Calculations on O₂V(R) (+4.5% shear strain between [001] and [100]) with DFT (LDA) yield a density of states within about 0.2 eV of the Fermi energy of 0.539 states/eV per atom, a degree of spin polarisation around E_F of 83.74 % and a largest atomic spin magnetic moment of 1.117 μB.
Calculations on Ge₂TaTi₃ in I4mm, no. 107 with DFT-PBEsol yield a density of states within about 0.2 eV of the Fermi energy of 0.738 states/eV per atom, a G_Hill of 64.66 GPa, a VRH-averaged elastic modulus E of 170.6 GPa, a stiffness matrix element C11 of 203.2 GPa, a stiffness matrix element C12 of 151.2 GPa and a stiffness matrix element C13 of 98.63 GPa.
With HSE12s, we obtain for Ru₈W in I4/mmm, no. 139 a density of states within about 0.2 eV of the Fermi energy of 0.877 states/eV per atom.
Calculations on D019 SnTi₃ in P6₃/mmc, no. 194 (+1.5% uniaxial strain along [0001]) with DFT-r2SCAN (remark: doubtful: the average over energy may be far from the value at the Fermi level itself, and can even change the other way) yield a density of states within about 0.2 eV of the Fermi energy of 1.053 states/eV per atom.
With HISS, we obtain for Au₃Pt in P6̄m2, no. 187 a density of states within about 0.2 eV of the Fermi energy of 0.290 states/eV per atom and an average Fermi velocity of 12.05 10⁵ m/s.
Calculations on NbRh in Pm3̄m, no. 221 (on the lattice of MnRh) with DFT (LDA) yield a density of states within about 0.2 eV of the Fermi energy of 1.404 states/eV per atom and an average Fermi velocity of 4.786 10⁵ m/s.
Calculations on CuIn₂Sn₂ in C2/m, no. 12 with DFT (LDA) (remark: doubtful) yield a density of states within about 0.2 eV of the Fermi energy of 0.381 states/eV per atom.
With N12, we obtain for Cr₂Ir in Cmcm, no. 63 a density of states within about 0.2 eV of the Fermi energy of 1.275 states/eV per atom.
With BLYP, we obtain for CHfNTi in P6̄m2, no. 187 a density of states within about 0.2 eV of the Fermi energy of 0.330 states/eV per atom.
Calculations on BaISe₆Tl in P6̄m2, no. 187 with r2SCAN+rVV10 (remark: doubtful) yield a density of states within about 0.2 eV of the Fermi energy of 0.274 states/eV per atom.
With DFT-PBEsol, we obtain for CoNi₃Sn₂Y₄ in Cm, no. 8 (-1.5% biaxial strain in the (010) plane) a density of states within about 0.2 eV of the Fermi energy of 0.681 states/eV per atom, a strain energy E_s of 4.021 meV atom⁻¹ and a mean biaxial stress (tension positive) of -2.209 GPa.
Calculations on Nb5Hf in C2/m with WC yield a density of states within about 0.2 eV of the Fermi energy of 1.525 states/eV per atom.
Calculations on hcp Sn in P6₃/mmc, no. 194 with DFT-PBEsol yield a density of states within about 0.2 eV of the Fermi energy of 0.511 states/eV per atom and an average Fermi velocity of 12.43 10⁵ m/s.
Calculations on InPtSi in F4̄3m, no. 216 with r2SCAN+rVV10 yield a density of states within about 0.2 eV of the Fermi energy of 0.338 states/eV per atom, an average Fermi velocity of 9.531 10⁵ m/s, an orientationally averaged unscreened plasma frequency of 6.863 eV and a direction-averaged ρλ of 11.27 10⁻¹⁶ Ω m².
Calculations on the (112̄0) Mo₂N₄TiV surface in P6̄m2, no. 187 (7.0 Å film) with DFT-PBEsol yield a density of states within about 0.2 eV of the Fermi energy of 0.589 states/eV per atom.
With DFT-PBEsol, we obtain for ZnGa4Al5 in P2/m a density of states within about 0.2 eV of the Fermi energy of 0.407 states/eV per atom.
With vdW-DF, we obtain for NPt₆Zn₂ in P4/mmm, no. 123 (on the lattice of Ni6Zn2N) a density of states within about 0.2 eV of the Fermi energy of 0.314 states/eV per atom.
With rev-vdW-DF2, we obtain for Y2Pt3PdCd2 in P3m1 a density of states within about 0.2 eV of the Fermi energy of 0.402 states/eV per atom.
With DFT-r2SCAN, we obtain for the (001) Au₃Cu₂ surface in C2/m, no. 12 (4.5 Å film) (remark: doubtful: the k-mesh, or the interpolation on it, may be too coarse) a density of states within about 0.2 eV of the Fermi energy of 0.256 states/eV per atom.
Calculations on the (010) NiSi₂Zr₂ surface in C2/m, no. 12 (3.9 Å film) with DFT-r2SCAN yield a density of states within about 0.2 eV of the Fermi energy of 0.623 states/eV per atom.
With DFT-r2SCAN, we obtain for Cu₅Rh in Cmmm, no. 65 a density of states within about 0.2 eV of the Fermi energy of 0.437 states/eV per atom.
Calculations on Ti6Ga2C in P4/mmm with WC yield a density of states within about 0.2 eV of the Fermi energy of 1.037 states/eV per atom.
Calculations on WRu2Ni in I4/mmm with DFT-HSE06 yield a density of states within about 0.2 eV of the Fermi energy of 0.770 states/eV per atom and an average Fermi velocity of 5.184 10⁵ m/s.
With optB88-vdW, we obtain for Ag₂Pd₃Zn in P4/mmm, no. 123 a density of states within about 0.2 eV of the Fermi energy of 0.305 states/eV per atom.
Calculations on Cu₃Li in Pmm2, no. 25 with revTPSS yield a density of states within about 0.2 eV of the Fermi energy of 0.330 states/eV per atom.
Calculations on Ni₂Rh₃ in R3̄m, no. 166 with optPBE-vdW yield a density of states within about 0.2 eV of the Fermi energy of 1.756 states/eV per atom, a degree of spin polarisation around E_F of -22.44 % and a largest atomic spin magnetic moment of 0.543 μB.
With DFT (LDA), we obtain for L12 Rh₃Ta in Pm3̄m, no. 221 (-2.4% uniaxial strain along [110]) a density of states within about 0.2 eV of the Fermi energy of 0.510 states/eV per atom, an average Fermi velocity of 5.511 10⁵ m/s, a strain energy E_s of 12.85 meV atom⁻¹ and a uniaxial stress (+ tensile, − compressive) of -12.74 GPa.
With DFT-HSE06, we obtain for a (112̄0)-oriented film of AlCV₂ (about 7 Å thick (on the ordered crystal's own axes)) a density of states within about 0.2 eV of the Fermi energy of 0.347 states/eV per atom.
With HSEsol, we obtain for SrCaCd in P4/nmm a density of states within about 0.2 eV of the Fermi energy of 0.839 states/eV per atom.
Calculations on the (110) surface of Ag4Cu in I4/m (13.4 Å film) with DFT-HSE06 yield a density of states within about 0.2 eV of the Fermi energy of 0.241 states/eV per atom.
With optB88-vdW, we obtain for CuNiPd₄Sn₂ in Pmmm, no. 47 a density of states within about 0.2 eV of the Fermi energy of 0.409 states/eV per atom.
Calculations on Cr₇V in I4/mmm, no. 139 (at 6 GPa) with DFT-r2SCAN yield a density of states within about 0.2 eV of the Fermi energy of 0.532 states/eV per atom, a G_Hill of 134.8 GPa, a VRH-averaged elastic modulus E of 350.6 GPa, a stiffness matrix element C11 of 459.7 GPa, a stiffness matrix element C12 of 259.1 GPa and a stiffness matrix element C13 of 159.7 GPa.